Calculated properties

crystal, space group, method, result, measured
WO3, P63cm, r²SCAN, density 6.37 g/cm³; energy above competing phases 11 meV/atom; cohesive energy 6.42 eV/atom, "WO3 (P21/c): cohesive energy 2439.8 kJ/mol (standard enthalpy of atomisation at 298 K); WO3 (monoclinic, P21/c): density 7.2 g/cm³"
strontium tin oxide, Imma, r2SCAN+rVV10, density 6.42 g/cm³; energy above competing phases -49 meV/atom; cohesive energy 5.35 eV/atom, "SrSnO3 (orthorhombic, Pnma): density 6.56 g/cm³ (powder, X-ray density)"
SrPdGa3, Cmcm, r²SCAN, density 6.65 g/cm³; energy above competing phases -30 meV/atom; cohesive energy 3.54 eV/atom; states at Fermi level 0.27 per eV per atom, -
Rb2AgScF6, Fm-3m, r²SCAN, density 4.24 g/cm³; energy above competing phases -19 meV/atom; cohesive energy 4.56 eV/atom, -
La4Ac2O6Te3, Immm, r²SCAN, density 7.10 g/cm³; energy above competing phases 6 meV/atom; cohesive energy 6.40 eV/atom, -
Na4SrSI4, P4/nmm, r²SCAN, density 3.73 g/cm³; energy above competing phases 27 meV/atom; cohesive energy 3.06 eV/atom, -
Zr2Ga6H, Amm2, r²SCAN, density 7.12 g/cm³; cohesive energy 3.81 eV/atom; states at Fermi level 0.158 per eV per atom, -
NaMn2P2, I4/mmm, r²SCAN, density 3.74 g/cm³; energy above competing phases 34 meV/atom; cohesive energy 3.48 eV/atom; states at Fermi level 0.16 per eV per atom, -